Calculations on rhombohedral CdHgSeS (R3m, No. 160) with HSE yield a lattice thermal conductivity in its best direction at 300 K by the Boltzmann equation in HSE06 of 2.47 W/(m K).

With HSE, we obtain for Nd3BiO6 (R-3) a lattice thermal conductivity in its best direction at 300 K by the Boltzmann equation in HSE06 of 2.35 W/(m K).